Simulation summary

OsScLaBaSiO3 [P4/nmm, No. 129] / DFT (r2SCAN) / total magnetic moment: 0.00 μB per formula unit
cubic Laves phase Ni2Sc / vdW-DF2 / magnetic moment: 0.00 μB per formula unit
MgCN2 [P63/mmc, No. 194] / r2SCAN+rVV10 / total magnetic moment: 0.00 μB per formula unit
UOSe [P4/nmm, No. 129] / DFT (r2SCAN) / magnetic moment: 2.00 μB per formula unit
MnC2O6 [P21/c] / DFT (LDA) / net magnetic moment per formula unit: 3.00 μB
Hf3CaS6 [I41/amd, No. 141] / r2SCAN+rVV10 / total spin moment: 0.00 μB per formula unit
Co4CaN4 [I4/m, No. 87] / DFT (r2SCAN) / net moment: 0.00 μB/formula unit
CrTiN2 [P4/mmm, No. 123] / WC (remark: other calculations of this phase find no net moment) / total magnetic moment: 2.47 μB/formula unit
Rh2CaO6 [P-31m, No. 162] / DFT-PBEsol (remark: other calculations of this phase find no net moment) / net magnetic moment: 1.94 μB/formula unit
AuLa2 [Pnma, No. 62] / DFT (r2SCAN) / net magnetic moment: 0.00 μB per formula unit
RuFeAl2 [P4/mmm] / DFT (r2SCAN) (remark: doubtful; other calculations of this phase find no net moment) / magnetic moment: 1.92 μB per formula unit
cation-ordered orthorhombic TiZnN2 / r2SCANh / net magnetic moment per formula unit: 0.00 μB
AgFeSc2 [P4/mmm, No. 123] / DFT (r2SCAN) / total magnetic moment: 0.98 μB per formula unit
LaRbF4 [Pnma, No. 62] / DFT (r2SCAN) / magnetic moment per formula unit: 0.00 μB
Nb2Sr2O7 [Fd-3m, No. 227] / DFT (r2SCAN) / total spin moment per formula unit: 0.00 μB
C26H24Cl2N8NiO10S2 [P-1, No. 2] / r2SCAN+rVV10 / total spin moment per formula unit: 2.00 μB